Calculated properties

r²SCAN run on Na5Y4Si4O16F [I-4] finished: phonon cutoff frequency = 1040 cm-1, frequency of the uppermost LO branch as q → 0 = 1037 cm-1, phonon band center = 392 cm-1, Debye temperature from the first moment of the phonon density of states = 753 K, widest phononic band gap = 282 cm-1, ZPE = 73.0 meV/atom
an optimally tuned hybrid run on orthorhombic HoRhO₃ (remark: 4f levels left out) finished: computed E_gap = 2.10 eV
r²SCAN+rVV10 run on R3m MoS2(0001) on R-3m Ba3V2O8(0001) finished: work of separation (WoS) = 0.326 J/m², shortest interatomic distance across the interface = 3.52 angstrom, interface dipole = 0.631 eV
r²SCAN+rVV10 run on P41212 SiO2(101) on Pmc21 AlGaN2(100) [wurtzite (11-20)], fit 2 finished: shortest interatomic distance across the interface = 1.70 angstrom
r²SCAN+rVV10 run on Pnnm Pd₂B(101) grown on C2/c Ta₆S(001) finished: work of separation (WoS) = 4.72 J/m², shortest interatomic distance across the interface = 2.24 angstrom, CPD = 1.42 eV
r²SCAN+rVV10 run on P63/mmc TlInS2(0001) on Immm Sr2PdO3(101) finished: work of separation (WoS) = 0.93 J/m², shortest interatomic distance across the interface = 2.61 angstrom, interface dipole = 1.91 eV
r²SCAN+rVV10 run on monoclinic K₂SmPuTe₄ [P2/m] finished: minimum Pu–Te interatomic distance = 3.15 angstrom, minimum Sm–Te interatomic distance = 3.15 angstrom, minimum K–Te interatomic distance = 3.49 angstrom
r²SCAN+U run on rhombohedral Ni₂MnSnO₆ [R3] finished: Ni RMS displacement per axis at 0 K = 0.038 angstrom, Mn RMS displacement per axis at 0 K = 0.034 angstrom, Sn RMS displacement per axis at 0 K = 0.029 angstrom, O RMS displacement per axis at 0 K = 0.051 angstrom
HSE06 run on a-O-In-Ga-Zn (14.3 at.% In, 14.3 at.% Ga and 14.3 at.% Zn, balance O), Mg interstitial defect, arithmetic mean over sites (remark: this method failed its lab check; a learned potential made the glass; only 1 of 6 sites gave a value) finished: (2+/0) CTL above the VBM = 3.12 eV, (2+/0) CTL below the CBM = -0.34 eV
r²SCAN run on NdBO3 [P-1] finished: mean Nd Bader volume = 16.0 Å^3, mean B Bader volume = 1.6 Å^3, mean O Bader volume = 14.5 Å^3
SevenNet-l3i5+D3(BJ) (machine-learned potential) run on trigonal Bi₂InSb₃Te₉ [P3m1], Pb incorporated on the Bi sublattice (site 1 of 2), 1 out of 6 finished: substitution energy E_sub = -0.09 eV
r²SCAN+U run on tetragonal MnFe₂F₆ [P4₂/mnm] finished: valence-band separation Ev1 − Ev2 within the VBM spin channel = 0.00 eV
r²SCAN+U run on tetragonal Na₂NpGeO₆ [P4₂/m] finished: number of 4p electrons per germanium atom in filled states = 1.0, DOS-weighted average of E − E_VBM over occupied Ge 4p states = -3.53 eV, number of 2p electrons per oxygen atom in filled states = 4.7, DOS-weighted average of E − E_VBM over occupied O 2p states = -2.14 eV
r²SCAN run on tetragonal LaRh₂In [P4/mmm] finished: stiffness matrix element C11 = 145 GPa, stiffness matrix element C12 = 122 GPa, stiffness matrix element C13 = 94.0 GPa, stiffness matrix element C33 = 168 GPa, stiffness matrix element C44 = 28.8 GPa, stiffness matrix element C66 = 65.9 GPa
r²SCAN+U run on trigonal MnRhVO₆ [P3̄1c] finished: max. atomic-sphere spin moment ms = 2.60 μ_B, energy by which the best altermagnetic configuration is favored over the best non-altermagnetic one = -3.7 meV per magnetic atom
r²SCAN run on La3Mg3IrIn2 [P-62m] finished: Mg quadrupolar coupling constant CQ (absolute value) = 1.32 MHz, highest nuclear quadrupole resonance frequency of magnesium = 0.394 MHz, main component Vzz of the EFG tensor at In = -10.6 ×10²¹ V/m², quadrupole asymmetry parameter for indium = 0.00, In quadrupolar coupling constant CQ (absolute value) = 197 MHz, highest nuclear quadrupole resonance frequency of indium = 32.8 MHz
HSE06 run on cubic Lu₄C₃ [I4̄3d] finished: computed smallest direct gap = 1.21 eV, computed band-gap energy (incl. SOC) = 1.19 eV
HSE06 run on rock-salt AlN finished: computed E_gap = 6.07 eV; vs experimental value: AlN (wurtzite, P63mc): band gap = 6.2 eV (300 K, direct)
HSE06@PBE run on tetragonal K₂CaH₄ [I4/mmm] finished: computed E_gap = 4.65 eV
vdW-DF3-opt1 run on layered hexagonal MgMoN₂ finished: lowest optical phonon frequency at Γ (imaginary shown as negative) = 122.0 cm-1
r²SCAN+rVV10 on a learned potential's paths run on anti-Ruddlesden–Popper Ca₄Bi₂O, Ca vacancy migration, ion charge: 2, path: the easiest finished: migration barrier = 0.96 eV
MS1 run on orthorhombic MoNi [Pmma] finished: electronic DOS in a window of about ±0.2 eV centered on the Fermi energy = 0.836 states/eV per atom, Fermi velocity averaged over the Fermi surface = 3.371 10⁵ m/s
r²SCAN run on rhombohedral Cs₂PuTa₃O₁₂ [R3̄m] finished: valence-band separation Ev1 − Ev2 within the VBM spin channel = 0.00 eV
r²SCAN run on tetragonal YPd₄Ga₈ [I4/mmm] finished: stiffness matrix element C11 = 192 GPa, stiffness matrix element C12 = 99.9 GPa, stiffness matrix element C13 = 77.3 GPa, stiffness matrix element C33 = 186 GPa, stiffness matrix element C44 = 45.4 GPa, stiffness matrix element C66 = 49.7 GPa
r²SCAN+rVV10 run on triclinic ZnIn₂SeS₃ [P1] finished: me* (DOS) = 0.20 m₀, NC (300 K) = 2.2e+18 per cm³, CB1–CB2 separation = 1.42 eV, mh* = 0.67 m₀, density-of-states mass md* for holes = 1.1 m₀, effective density of states for holes at T = 300 K = 2.9e+19 per cm³
r²SCAN0 run on cubic Mg₂Pb [Fm3̄m] finished: orientation-averaged shear modulus G = 36.5 GPa, isotropic Young's modulus = 86.2 GPa, ν (polycrystalline) = 0.182, elastic tensor component C11 = 87.6 GPa, elastic tensor component C12 = 24.0 GPa, elastic tensor component C13 = 24.0 GPa; vs experimental value: shear modulus = 28.4 GPa (Voigt average from measured stiffnesses), Young's modulus = 68.2 GPa, Poisson's ratio = 0.21, C11 = 71.7 GPa, C12 = 22.1 GPa
r²SCAN+rVV10 run on Cs2SnI2Br4 [I4/mmm] finished: energy above the convex hull = 8 meV/atom, cohesion energy = 2.86 eV per atom, density = 4.67 g cm⁻³, formation energy per atom including spin-orbit coupling = -1.320 eV per atom
r²SCAN run on trigonal RbKHf₆Ti₉C₁₂O₆ [P312] (remark: with most of the surface rearranged) finished: area-weighted mean surface energy from the Wulff construction = 0.76 J/m², dominant facet family's share of the equilibrium crystal shape (ECS) area = 66 %, flatness of the crystal's equilibrium form = 4.12, equilibrium crystal shape (ECS) elongation = 1
HSE06 run on orthorhombic CaPtPb₂O₆ [Cmmm], under uniaxial strain of +4.5% in the [100] direction, other dimensions fixed finished: lowest optical phonon frequency at Γ (imaginary shown as negative) = 43.88 cm-1
r²SCAN run on cubic Lu₂ZnS₄ [Fd3̄m] finished: density = 5.76 g cm⁻³, energy relative to the most stable decomposition products = 24 meV/atom, cohesion energy = 5.05 eV per atom
r²SCAN with HSE06 band edges run on alpha-Al₄SiC₄, C self-interstitial (remark: further charges may be stable) finished: emission linewidth at 300 K for hole capture by the 0 charge state = 0.49 eV
r²SCAN+rVV10 run on Ia3̄ In₂O₃(100) grown on Pnma LaBO₃(101) finished: shortest interatomic distance across the interface = 2.21 angstrom